First-principles data

Crystal & Symmetry & Method & Result \\
\hline
LiBiTe2 & P6_3mc & r²SCAN+rVV10 & unit cell volume 234.6 Å³; number of formula units Z 2 \\
Sc2BSi2 & I4/mmm & PET-OMAD-S (machine-learned potential) & cell volume V (Z = 2) 170.4 Å³ \\
Y2Pt3RhAl2 & P3m1 & GGA-PBEsol & volume of the conventional unit cell 144.3 Å³; number of atoms in the cell 8 \\
Cd3Sn2S3Te2 & R3m & PET-OMAD-S (machine-learned potential) & unit cell volume (hexagonal axes) 719.5 Å³; number of atoms in the cell 30; volume per atom 23.98 Å³ \\